{"formula": "NiGaF5", "sg": "C2221", "xc": "PET-OMat, harmonic, at constant volume, on a structure that the potential relaxed and DFT didn't", "harmonic phonon heat capacity at 298 K calculated with a machine-learned potential [J/(mol K)]": 146.3}
{"formula": "Sc₃NbN₄", "sg": "P6₃/mmc", "xc": "PET-MAD, harmonic, at constant volume, on a structure that the potential relaxed and DFT didn't", "harmonic phonon heat capacity at 298 K calculated with a machine-learned potential [J/(mol K)]": 147.2}
{"formula": "MgTi₂O₅", "sg": "C2/c", "xc": "a learned potential, harmonic, at constant volume, without any electrons' part, on a structure that the potential relaxed and DFT didn't", "harmonic phonon heat capacity at 298 K calculated with a machine-learned potential [J/(mol K)]": 144.0, "lab value": "MgTi2O5 (Cmcm): heat capacity = 146.65 J/(mol K) (298 K)"}
{"formula": "La₃InTe₆", "sg": "P2₁2₁2", "xc": "a learned potential, harmonic, at constant volume, without any electrons' part, on a structure that the potential relaxed and DFT didn't", "harmonic phonon heat capacity at 298 K calculated with a machine-learned potential [J/(mol K)]": 244}
{"formula": "CrIr₂Ag", "sg": "P4/mmm", "xc": "PET-OMat, harmonic, at constant volume, on a structure that the potential relaxed and DFT didn't", "harmonic phonon heat capacity at 298 K calculated with a machine-learned potential [J/(mol K)]": 95.6}
{"formula": "Sr24Sn3SiO32", "sg": "Pm-3m", "xc": "a learned potential, harmonic, at constant volume, without any electrons' part, on a structure that the potential relaxed and DFT didn't", "harmonic phonon heat capacity at 298 K calculated with a machine-learned potential [J/(mol K)]": 1278}
{"formula": "InMo₃N₅", "sg": "P3m1", "xc": "PET-MAD, harmonic, at constant volume, on a structure that the potential relaxed and DFT didn't", "harmonic phonon heat capacity at 298 K calculated with a machine-learned potential [J/(mol K)]": 159.3}
{"formula": "Sc₂MoO₅", "sg": "C2/m", "xc": "PET-MAD, harmonic, at constant volume, on a structure that the potential relaxed and DFT didn't", "harmonic phonon heat capacity at 298 K calculated with a machine-learned potential [J/(mol K)]": 153.6}
{"formula": "Mg₃W₅Ag₂", "sg": "P4/nmm", "xc": "PET-MAD, harmonic, at constant volume, on a structure that the potential relaxed and DFT didn't", "harmonic phonon heat capacity at 298 K calculated with a machine-learned potential [J/(mol K)]": 236}
{"formula": "Ti₂Ru₂Si", "sg": "P3̄m1", "xc": "PET-MAD, harmonic, at constant volume, on a structure that the potential relaxed and DFT didn't", "harmonic phonon heat capacity at 298 K calculated with a machine-learned potential [J/(mol K)]": 111.5}
{"formula": "GdAlO₃", "sg": "R3̄c", "xc": "a learned potential, harmonic, at constant volume, without any electrons' part, on a structure that the potential relaxed and DFT didn't", "harmonic phonon heat capacity at 298 K calculated with a machine-learned potential [J/(mol K)]": 90.5}
{"formula": "Ga₅RuO₄", "sg": "C2/m", "xc": "PET-MAD, harmonic, at constant volume, on a structure that the potential relaxed and DFT didn't", "harmonic phonon heat capacity at 298 K calculated with a machine-learned potential [J/(mol K)]": 202}
{"formula": "BaAuInO₄", "sg": "Pnna", "xc": "PET-MAD, harmonic, at constant volume, on a structure that the potential relaxed and DFT didn't", "harmonic phonon heat capacity at 298 K calculated with a machine-learned potential [J/(mol K)]": 142.8}
{"formula": "Sr₃BiO₅", "sg": "P1", "xc": "PET-MAD, harmonic, at constant volume, on a structure that the potential relaxed and DFT didn't", "harmonic phonon heat capacity at 298 K calculated with a machine-learned potential [J/(mol K)]": 192.6}
{"formula": "Na₃Li₂Cu₃Ti₄O₁₂", "sg": "C2/m", "xc": "a learned potential, harmonic, at constant volume, without any electrons' part, on a structure that the potential relaxed and DFT didn't", "harmonic phonon heat capacity at 298 K calculated with a machine-learned potential [J/(mol K)]": 461}
{"formula": "BaHfWO6", "sg": "Pnnm", "xc": "PET-MAD, harmonic, at constant volume, on a structure that the potential relaxed and DFT didn't", "harmonic phonon heat capacity at 298 K calculated with a machine-learned potential [J/(mol K)]": 174.6}
{"formula": "TeO2", "sg": "P21/c", "xc": "a learned potential, harmonic, at constant volume, without any electrons' part, on a structure that the potential relaxed and DFT didn't", "harmonic phonon heat capacity at 298 K calculated with a machine-learned potential [J/(mol K)]": 57.9, "lab value": "TeO2 (P41212): heat capacity = 63.9 J/(mol K) (298 K)"}
{"formula": "Cs₂Ca₃I₈", "sg": "C2/m", "xc": "a learned potential, harmonic, at constant volume, on a structure that the potential relaxed and DFT didn't", "harmonic phonon heat capacity at 298 K calculated with a machine-learned potential [J/(mol K)]": 317}
{"formula": "Cu2MgSiSe2S2", "sg": "C2", "xc": "a learned potential, harmonic, at constant volume, without any electrons' part, on a structure that the potential relaxed and DFT didn't", "harmonic phonon heat capacity at 298 K calculated with a machine-learned potential [J/(mol K)]": 177.6}
{"formula": "BaMo₂O₇", "sg": "Cmc2₁", "xc": "a learned potential, harmonic, at constant volume, without any electrons' part, on a structure that the potential relaxed and DFT didn't", "harmonic phonon heat capacity at 298 K calculated with a machine-learned potential [J/(mol K)]": 187}
{"formula": "GaVO₄", "sg": "R3c", "xc": "a learned potential, harmonic, at constant volume, without any electrons' part, on a structure that the potential relaxed and DFT didn't", "harmonic phonon heat capacity at 298 K calculated with a machine-learned potential [J/(mol K)]": 107.4}
{"formula": "PdTiS2", "sg": "C2/m", "xc": "PET-OMat, harmonic, at constant volume, on a structure that the potential relaxed and DFT didn't", "harmonic phonon heat capacity at 298 K calculated with a machine-learned potential [J/(mol K)]": 91.6}
{"formula": "GeSb₂Se₅", "sg": "P2₁/m", "xc": "PET-MAD, harmonic, at constant volume, on a structure that the potential relaxed and DFT didn't", "harmonic phonon heat capacity at 298 K calculated with a machine-learned potential [J/(mol K)]": 192.0}
{"formula": "CdBe₂O₃", "sg": "Pca2₁", "xc": "PET-MAD, harmonic, at constant volume, on a structure that the potential relaxed and DFT didn't", "harmonic phonon heat capacity at 298 K calculated with a machine-learned potential [J/(mol K)]": 96.0}
{"formula": "Nb₅B₃", "sg": "Amm2", "xc": "a learned potential, harmonic, at constant volume, without any electrons' part, on a structure that the potential relaxed and DFT didn't", "harmonic phonon heat capacity at 298 K calculated with a machine-learned potential [J/(mol K)]": 158.4}
{"formula": "NiCu₄P₂", "sg": "Cmcm", "xc": "PET-MAD, harmonic, at constant volume, on a structure that the potential relaxed and DFT didn't", "harmonic phonon heat capacity at 298 K calculated with a machine-learned potential [J/(mol K)]": 161.0}
{"formula": "IrIn₅", "sg": "I4/mcm", "xc": "a learned potential, harmonic, at constant volume, without any electrons' part, on a structure that the potential relaxed and DFT didn't", "harmonic phonon heat capacity at 298 K calculated with a machine-learned potential [J/(mol K)]": 145.8}
{"formula": "ordered Sc₀.₄Ga₀.₆N", "sg": "Pmn2₁", "xc": "PET-MAD, harmonic, at constant volume, on a structure that the potential relaxed and DFT didn't", "harmonic phonon heat capacity at 298 K calculated with a machine-learned potential [J/(mol K)]": 36.2}
{"formula": "Y₃Se₄", "sg": "Cmmm", "xc": "a learned potential, harmonic, at constant volume, without any electrons' part, on a structure that the potential relaxed and DFT didn't", "harmonic phonon heat capacity at 298 K calculated with a machine-learned potential [J/(mol K)]": 166.6}
{"formula": "HoYRu₂B₄", "sg": "Pmn2₁", "xc": "a learned potential, harmonic, at constant volume, on a structure that the potential relaxed and DFT didn't", "harmonic phonon heat capacity at 298 K calculated with a machine-learned potential [J/(mol K)]": 153.6}
{"formula": "Hf₂GeN₄", "sg": "Pmma", "xc": "PET-MAD, harmonic, at constant volume, on a structure that the potential relaxed and DFT didn't", "harmonic phonon heat capacity at 298 K calculated with a machine-learned potential [J/(mol K)]": 126.7}
{"formula": "ordered TlSbTe₀.₅S₁.₅", "sg": "P1̄", "xc": "a learned potential, harmonic, at constant volume, on a structure that the potential relaxed and DFT didn't", "harmonic phonon heat capacity at 298 K calculated with a machine-learned potential [J/(mol K)]": 95.6}